{"formula": "Y2Sc6Sb7As", "sg": "Imm2", "xc": "DFT (PBEsol)", "cell volume V [Å³]": 797.7, "number of formula units Z": 2, "volume per atom [Å³]": 24.93}
{"formula": "K3AsSe3", "sg": "P213", "xc": "r2SCAN+rVV10", "unit cell volume (28 atoms) [Å³]": 894.6}
{"formula": "LaScAl2O6", "sg": "P-3m1", "xc": "PET-OMat-S (machine-learned potential)", "volume of the unit cell [Å³]": 121.1, "number of formula units Z": 1}
{"formula": "Pb7CuSn8Te16", "sg": "P1", "xc": "HSEsol", "volume of the conventional unit cell [Å³]": 1023, "number of atoms in the cell": 32}
{"formula": "Cd2SSe", "sg": "Pm", "xc": "Stillinger-Weber (force field)", "conventional cell volume [Å³]": 419.6, "number of atoms in the cell": 16}
{"formula": "SrCa2Ga", "sg": "P4mm", "xc": "PET-OMAD-S (machine-learned potential)", "volume of the conventional unit cell [Å³]": 137.1, "number of formula units Z": 1}
{"formula": "Cu2NiGeS4", "sg": "I-4", "xc": "r2SCAN meta-GGA", "conventional cell volume (16 atoms) [Å³]": 280.7}
{"formula": "ZrTaAlC", "sg": "P-3m1", "xc": "DFT-LDA", "cell volume V (Z = 2) [Å³]": 121.4}
{"formula": "Sb2AsPF", "sg": "C2/m", "xc": "revPBE+D3(BJ)", "unit cell volume [Å³]": 417.3, "number of formula units Z": 4}
{"formula": "GaAl3Te6", "sg": "P21", "xc": "r2SCAN+rVV10", "cell volume V [Å³]": 663.6, "number of formula units Z": 2}
{"formula": "copper selenophosphate", "sg": "Pmn2_1", "xc": "r2SCAN meta-GGA", "cell volume V [Å³]": 326.3, "number of atoms in the cell": 16}
{"formula": "Ni5Al", "sg": "Pmmn", "xc": "DFT (PBEsol)", "unit cell volume (12 atoms) [Å³]": 128.6}
{"formula": "CoCuPt8", "sg": "Cmmm", "xc": "r2SCAN+rVV10", "volume of the unit cell [Å³]": 288.5, "number of formula units Z": 2, "volume per atom [Å³]": 14.43}
{"formula": "MoSi2N4", "sg": "P6_3/mmc", "xc": "r2SCAN meta-GGA", "unit cell volume (14 atoms) [Å³]": 146.2, "volume per atom [Å³]": 10.44}
{"formula": "HfPdNiAl", "sg": "P-6m2", "xc": "PET-OMat-S (machine-learned potential)", "volume of the conventional unit cell [Å³]": 126.5, "number of atoms in the cell": 8}
{"formula": "B2 NiGa", "sg": "Pm-3m", "xc": "AM05", "volume of the conventional unit cell (2 atoms) [Å³]": 23.66, "volume per atom [Å³]": 11.83}